Computed values

hexagonal cadmium telluride was studied in DFT (PBEsol), where its unit cell volume (Z = 2) equals 135.7 Å³.